Calculated properties

AuSnAs (C2), holes; HSE06+SOC; thermoelectric power (TEP) at 600 K with doping of 1e+18 per cubic centimetre -18 uV/K; thermoelectric power (TEP) at 600 K with doping of 1e+19 per cubic centimetre 168 uV/K; thermoelectric power (TEP) at 600 K with doping of 1e+20 per cubic centimetre 156 uV/K; thermoelectric power (TEP) at 600 K with doping of 1e+21 per cubic centimetre 68 uV/K
K$_{2}$LiAlP$_{2}$ (Ibam), electrons in the conduction band; r2SCAN+SOC; thermoelectric power (TEP) at 600 K with doping of 1e+18 per cubic centimetre -590 uV/K; thermoelectric power (TEP) at 600 K with doping of 1e+19 per cubic centimetre -393 uV/K; thermoelectric power (TEP) at 600 K with doping of 1e+20 per cubic centimetre -211 uV/K; thermoelectric power (TEP) at 600 K with doping of 1e+21 per cubic centimetre -104 uV/K
CsHSi2O5 (Pnma), electrons; r2SCAN+SOC; thermoelectric power (TEP) at 600 K with doping of 1e+18 per cubic centimetre -495 uV/K; thermoelectric power (TEP) at 600 K with doping of 1e+19 per cubic centimetre -300 uV/K; thermoelectric power (TEP) at 600 K with doping of 1e+20 per cubic centimetre -127 uV/K
Sb2Te3 (C2/m), holes; HSE06+SOC; thermoelectric power (TEP) at 600 K with doping of 1e+18 per cubic centimetre 265 uV/K; thermoelectric power (TEP) at 600 K with doping of 1e+19 per cubic centimetre 308 uV/K; thermoelectric power (TEP) at 600 K with doping of 1e+20 per cubic centimetre 160 uV/K; thermoelectric power (TEP) at 600 K with doping of 1e+21 per cubic centimetre 57 uV/K
HfP2O6F2 (P-3m1), holes; r2SCAN+SOC; thermoelectric power (TEP) at 600 K with doping of 1e+18 per cubic centimetre 718 uV/K; thermoelectric power (TEP) at 600 K with doping of 1e+19 per cubic centimetre 519 uV/K; thermoelectric power (TEP) at 600 K with doping of 1e+20 per cubic centimetre 321 uV/K; thermoelectric power (TEP) at 600 K with doping of 1e+21 per cubic centimetre 128 uV/K
CaAgBiF₆ (#102), CB electrons; r2SCAN+SOC (remark: The electrons are so heavy that they may hop rather than move in bands, which the calculation assumes); thermoelectric power (TEP) at 600 K with doping of 1e+18 per cubic centimetre -798 uV/K; thermoelectric power (TEP) at 600 K with doping of 1e+19 per cubic centimetre -599 uV/K; thermoelectric power (TEP) at 600 K with doping of 1e+20 per cubic centimetre -401 uV/K; thermoelectric power (TEP) at 600 K with doping of 1e+21 per cubic centimetre -199 uV/K
lanthanum beryllate (La$_{2}$Be$_{2}$O$_{5}$) (C2/c), electrons in the conduction band; r2SCAN+SOC; thermoelectric power (TEP) at 600 K with doping of 1e+18 per cubic centimetre -741 uV/K; thermoelectric power (TEP) at 600 K with doping of 1e+19 per cubic centimetre -543 uV/K; thermoelectric power (TEP) at 600 K with doping of 1e+20 per cubic centimetre -345 uV/K; thermoelectric power (TEP) at 600 K with doping of 1e+21 per cubic centimetre -151 uV/K
LaPtSbO6 (P312), holes; HSE06+SOC (remark: The holes are so heavy that they may hop rather than move in bands, which the calculation assumes); thermoelectric power (TEP) at 600 K with doping of 1e+18 per cubic centimetre 842 uV/K; thermoelectric power (TEP) at 600 K with doping of 1e+19 per cubic centimetre 644 uV/K; thermoelectric power (TEP) at 600 K with doping of 1e+20 per cubic centimetre 445 uV/K; thermoelectric power (TEP) at 600 K with doping of 1e+21 per cubic centimetre 245 uV/K
AgAl$_{5}$Se$_{8}$ (P-42m), mobile holes (h⁺); HSE06+SOC; thermoelectric power (TEP) at 600 K with doping of 1e+18 per cubic centimetre 689 uV/K; thermoelectric power (TEP) at 600 K with doping of 1e+19 per cubic centimetre 491 uV/K; thermoelectric power (TEP) at 600 K with doping of 1e+20 per cubic centimetre 293 uV/K; thermoelectric power (TEP) at 600 K with doping of 1e+21 per cubic centimetre 103 uV/K
NaCuTe (P4/nmm), electrons in the conduction band; r2SCAN+SOC; thermoelectric power (TEP) at 600 K with doping of 1e+18 per cubic centimetre -342 uV/K; thermoelectric power (TEP) at 600 K with doping of 1e+19 per cubic centimetre -167 uV/K; thermoelectric power (TEP) at 600 K with doping of 1e+20 per cubic centimetre -115 uV/K
glauberite sodium calcium sulfate, mobile holes (h⁺); HSE06+SOC (remark: The holes are so heavy that they may hop rather than move in bands, which the calculation assumes); thermoelectric power (TEP) at 600 K with doping of 1e+18 per cubic centimetre 813 uV/K; thermoelectric power (TEP) at 600 K with doping of 1e+19 per cubic centimetre 615 uV/K; thermoelectric power (TEP) at 600 K with doping of 1e+20 per cubic centimetre 416 uV/K; thermoelectric power (TEP) at 600 K with doping of 1e+21 per cubic centimetre 218 uV/K
Zn$_{2}$TeSe (Cm), mobile holes (h⁺); r2SCAN+SOC; thermoelectric power (TEP) at 600 K with doping of 1e+18 per cubic centimetre 539 uV/K; thermoelectric power (TEP) at 600 K with doping of 1e+19 per cubic centimetre 346 uV/K; thermoelectric power (TEP) at 600 K with doping of 1e+20 per cubic centimetre 182 uV/K; thermoelectric power (TEP) at 600 K with doping of 1e+21 per cubic centimetre 70 uV/K
Be2Sn2AsP3 (C2), electrons; r2SCAN+SOC (remark: The undoped crystal's own electrons and holes change the coefficient by 10 μV/K or more up to 10¹⁸ per cm³ at 900 K, and the second set's often at heavier doping and lower temperature too. Those values hang on the gap, and on giving electrons and holes the same relaxation time. r2SCAN usually makes a gap too narrow. HSE06 gives these bands a gap of 1.44 eV); thermoelectric power (TEP) at 600 K with doping of 1e+18 per cubic centimetre -553 uV/K; thermoelectric power (TEP) at 600 K with doping of 1e+19 per cubic centimetre -356 uV/K; thermoelectric power (TEP) at 600 K with doping of 1e+20 per cubic centimetre -176 uV/K; thermoelectric power (TEP) at 600 K with doping of 1e+21 per cubic centimetre -78 uV/K
B2 HfRu, mobile holes (h⁺); r2SCAN+SOC (remark: The undoped crystal's own electrons and holes change the coefficient by 10 μV/K or more up to 10²¹ per cm³ at 300 K, up to 10²¹ at 600 K and up to 10²¹ at 900 K, and the second set's often at heavier doping and lower temperature too. Those values hang on the overlap, and on giving electrons and holes the same relaxation time); thermoelectric power (TEP) at 600 K with doping of 1e+18 per cubic centimetre 9 uV/K; thermoelectric power (TEP) at 600 K with doping of 1e+19 per cubic centimetre 9 uV/K; thermoelectric power (TEP) at 600 K with doping of 1e+20 per cubic centimetre 9 uV/K; thermoelectric power (TEP) at 600 K with doping of 1e+21 per cubic centimetre 11 uV/K
BaSbO$_{2}$Cl (Cmcm), electrons in the conduction band; r2SCAN+SOC; thermoelectric power (TEP) at 600 K with doping of 1e+18 per cubic centimetre -641 uV/K; thermoelectric power (TEP) at 600 K with doping of 1e+19 per cubic centimetre -443 uV/K; thermoelectric power (TEP) at 600 K with doping of 1e+20 per cubic centimetre -248 uV/K; thermoelectric power (TEP) at 600 K with doping of 1e+21 per cubic centimetre -71 uV/K
Ag2HgGeO4 (Fmm2), electrons; HSE06+SOC; thermoelectric power (TEP) at 600 K with doping of 1e+18 per cubic centimetre -414 uV/K; thermoelectric power (TEP) at 600 K with doping of 1e+19 per cubic centimetre -224 uV/K; thermoelectric power (TEP) at 600 K with doping of 1e+20 per cubic centimetre -79 uV/K
Rb$_{2}$MgH$_{4}$ (Pnma), mobile holes (h⁺); HSE06+SOC; thermoelectric power (TEP) at 600 K with doping of 1e+18 per cubic centimetre 727 uV/K; thermoelectric power (TEP) at 600 K with doping of 1e+19 per cubic centimetre 528 uV/K; thermoelectric power (TEP) at 600 K with doping of 1e+20 per cubic centimetre 331 uV/K; thermoelectric power (TEP) at 600 K with doping of 1e+21 per cubic centimetre 138 uV/K
CdZnTeSe (I2$_{1}$2$_{1}$2$_{1}$), electrons in the conduction band; r2SCAN+SOC; thermoelectric power (TEP) at 600 K with doping of 1e+18 per cubic centimetre -303 uV/K; thermoelectric power (TEP) at 600 K with doping of 1e+19 per cubic centimetre -132 uV/K; thermoelectric power (TEP) at 600 K with doping of 1e+20 per cubic centimetre -44 uV/K
TlBS3 (P21/c), electrons; HSE06+SOC; thermoelectric power (TEP) at 600 K with doping of 1e+18 per cubic centimetre -626 uV/K; thermoelectric power (TEP) at 600 K with doping of 1e+19 per cubic centimetre -428 uV/K; thermoelectric power (TEP) at 600 K with doping of 1e+20 per cubic centimetre -240 uV/K; thermoelectric power (TEP) at 600 K with doping of 1e+21 per cubic centimetre -94 uV/K
KAs4O6(N3) (P6/mmm), electrons; r2SCAN+SOC; thermoelectric power (TEP) at 600 K with doping of 1e+18 per cubic centimetre -505 uV/K; thermoelectric power (TEP) at 600 K with doping of 1e+19 per cubic centimetre -310 uV/K; thermoelectric power (TEP) at 600 K with doping of 1e+20 per cubic centimetre -146 uV/K; thermoelectric power (TEP) at 600 K with doping of 1e+21 per cubic centimetre -90 uV/K
CsCl-type TiRu, electrons in the conduction band; r2SCAN+SOC (remark: The undoped crystal's own electrons and holes change the coefficient by 10 μV/K or more up to 10²¹ per cm³ at 300 K, up to 10²¹ at 600 K and up to 10²¹ at 900 K, and the second set's often at heavier doping and lower temperature too. Those values, of which some even have their sign reversed, hang on the overlap, and on giving electrons and holes the same relaxation time. HSE06 gives these bands no gap); thermoelectric power (TEP) at 600 K with doping of 1e+18 per cubic centimetre 7 uV/K; thermoelectric power (TEP) at 600 K with doping of 1e+19 per cubic centimetre 7 uV/K; thermoelectric power (TEP) at 600 K with doping of 1e+20 per cubic centimetre 6 uV/K; thermoelectric power (TEP) at 600 K with doping of 1e+21 per cubic centimetre 6 uV/K
LiNO₃ (#167), p-type transport; HSE06+SOC; thermoelectric power (TEP) at 600 K with doping of 1e+18 per cubic centimetre 894 uV/K; thermoelectric power (TEP) at 600 K with doping of 1e+19 per cubic centimetre 695 uV/K; thermoelectric power (TEP) at 600 K with doping of 1e+20 per cubic centimetre 497 uV/K; thermoelectric power (TEP) at 600 K with doping of 1e+21 per cubic centimetre 297 uV/K
RuAsTe (P2$_{1}$/c), electrons in the conduction band; r2SCAN+SOC (remark: The undoped crystal's own electrons and holes change the coefficient by 10 μV/K or more up to 10¹⁸ per cm³ at 900 K, and the second set's often at heavier doping and lower temperature too. Those values hang on the gap, and on giving electrons and holes the same relaxation time. r2SCAN usually makes a gap too narrow. HSE06 gives these bands a gap of 1.60 eV); thermoelectric power (TEP) at 600 K with doping of 1e+18 per cubic centimetre -666 uV/K; thermoelectric power (TEP) at 600 K with doping of 1e+19 per cubic centimetre -468 uV/K; thermoelectric power (TEP) at 600 K with doping of 1e+20 per cubic centimetre -278 uV/K; thermoelectric power (TEP) at 600 K with doping of 1e+21 per cubic centimetre -114 uV/K
double perovskite BiKCs₂F₆, positive charge carriers (holes); HSE06+SOC; thermoelectric power (TEP) at 600 K with doping of 1e+18 per cubic centimetre 776 uV/K; thermoelectric power (TEP) at 600 K with doping of 1e+19 per cubic centimetre 578 uV/K; thermoelectric power (TEP) at 600 K with doping of 1e+20 per cubic centimetre 379 uV/K; thermoelectric power (TEP) at 600 K with doping of 1e+21 per cubic centimetre 178 uV/K